LiTiWO5 in Amm2 | CHGNet 0.3.0 (machine-learned potential) | volume of the conventional unit cell (32 atoms) 387.5 Å³ | volume per atom 12.11 Å³
CdTiSeO6 in P312 | B1WC | cell volume (9 atoms) 102.1 Å³ | volume per atom 11.35 Å³
β-BaZn2As2 in I4/mmm | r2SCAN meta-GGA | unit cell volume 230.6 Å³ | number of formula units Z 2
rhombohedral InGaO2 in R-3m | r2SCAN meta-GGA | unit cell volume (hexagonal axes) 151.6 Å³ | number of formula units Z 3
tetragonal RuMnIr6 in P4/mmm | PET-OMat-S (machine-learned potential) | unit cell volume (8 atoms) 113.3 Å³ | volume per atom 14.17 Å³
orthorhombic Mo3Cu in Cmmm | r2SCAN meta-GGA | unit-cell volume (8 atoms) 117.8 Å³
Cd4Te3S in Pmm2 | r2SCAN+rVV10 | cell volume 255.4 Å³ | number of formula units Z 1
tetragonal Hf2CN in P4/mmm | SevenNet-0 (machine-learned potential) | conventional cell volume 48.40 Å³ | number of formula units Z 1